Ca3BiO3Cl3 [Pnma, orthorhombic], temperature: 300 K | DFT (r2SCAN) | median group velocity of heat-carrying phonons along the direction of highest thermal conductivity 1.4 km/s | median phonon lifetime (heat-carrying modes, κ_max direction) 1.3 ps
TlCuHfSe3 [Cmcm, orthorhombic], temperature: 300 K | DFT (r2SCAN) | median group velocity of heat-carrying phonons along the direction of highest thermal conductivity 1.5 km/s | median phonon lifetime (heat-carrying modes, κ_max direction) 2.2 ps
Ba2Cu3O4F2 [I4/mmm, tetragonal], temperature: 300 K | DFT (r2SCAN) | median group velocity of heat-carrying phonons along the direction of highest thermal conductivity 2.1 km/s | median phonon lifetime (heat-carrying modes, κ_max direction) 1.0 ps
Ca(HSeO3)2·H2O [P-1, triclinic], temperature: 300 K | DFT (r2SCAN) | thermal-conductivity-weighted median phonon group velocity 2.2 km/s | median lifetime of heat-carrying phonons 6.2 ps
AgMgRhF6 [P-31c, trigonal], temperature: 600 K | DFT (r2SCAN) | median speed of heat-carrying phonons along the lowest-κ direction 1.3 km/s | median relaxation time τ of the heat carriers in the most thermally resistive direction 2.5 ps
SrTiSi2O7 [Cmcm, orthorhombic], temperature: 600 K | DFT (r2SCAN) | median speed of heat-carrying phonons along the lowest-κ direction 2.7 km/s | median relaxation time τ of the heat carriers in the most thermally resistive direction 2.5 ps
NbSe3 [P21/m, monoclinic], temperature: 600 K | r²SCAN+rVV10 | median speed of heat-carrying phonons along the lowest-κ direction 1.2 km/s | median relaxation time τ of the heat carriers in the most thermally resistive direction 31 ps
Ag2AsPS4 [P1, triclinic], temperature: 300 K | r²SCAN+rVV10 | median speed of heat-carrying phonons along the lowest-κ direction 1.0 km/s | median relaxation time τ of the heat carriers in the most thermally resistive direction 15 ps
ScSb3Te6 [R-3m, rhombohedral], temperature: 300 K | r²SCAN+rVV10 | median group velocity of heat-carrying phonons along the direction of highest thermal conductivity 1.3 km/s | median phonon lifetime (heat-carrying modes, κ_max direction) 20 ps
LaTa3O9 [Pnma], at 300 K | DFT (r2SCAN) | thermal-conductivity-weighted median phonon group velocity 2.4 km/s
triclinic CuWO4, temperature: 600 K | DFT (r2SCAN) | median group velocity of heat-carrying phonons along the direction of highest thermal conductivity 2.1 km/s | median phonon lifetime (heat-carrying modes, κ_max direction) 4.9 ps
CoPdTeO6 [P-31c, trigonal], temperature: 300 K | r²SCAN+U | median group velocity of heat-carrying phonons along the direction of highest thermal conductivity 2.8 km/s | median phonon lifetime (heat-carrying modes, κ_max direction) 15 ps
ThFeAsN [P4/nmm, tetragonal], temperature: 300 K | DFT (r2SCAN) | median group velocity of heat-carrying phonons along the direction of highest thermal conductivity 1.8 km/s | median phonon lifetime (heat-carrying modes, κ_max direction) 24 ps
BaNb2O6 [C2/m, monoclinic], temperature: 300 K | DFT (r2SCAN) | median speed of heat-carrying phonons along the lowest-κ direction 1.6 km/s | median relaxation time τ of the heat carriers in the most thermally resistive direction 9.9 ps
LaGaOS2 [Pca21], at 300 K | DFT (r2SCAN) | median group velocity of heat-carrying phonons along the direction of highest thermal conductivity 1.9 km/s | median phonon lifetime (heat-carrying modes, κ_max direction) 13 ps
GaSiS3 [P-31m, trigonal], temperature: 600 K | r²SCAN+rVV10 | median group velocity of heat-carrying phonons along the direction of highest thermal conductivity 3.1 km/s | median phonon lifetime (heat-carrying modes, κ_max direction) 4.8 ps